Computed values

Crystal, Space group, System, Functional, Average phonon linewidth-to-frequency ratio at 300 K from the r2SCAN+U Boltzmann transport equation with the mass of one element modified [%], "Relative coherence contribution to the lattice thermal conductivity at 300 K (BTE, r2SCAN+U, mass of one element modified) [%]", "Relative contribution of four-phonon processes to the scattering of heat-carrying modes at 300 K, from the r²SCAN+U Boltzmann transport equation with the atomic mass of one element modified [%]", "Phonon mean free path at 50% cumulative lattice thermal conductivity at 300 K (BTE, r2SCAN+U, one element's mass changed) [nm]"
Fe2BaO4, Cmc21, "temperature: 300, grain: 50, mass of: Ba, mass: 55.9", "Boltzmann equation in r2SCAN+U, with Ba's mass set to 55.9", 2.34, 17.28, 9.8, 28.9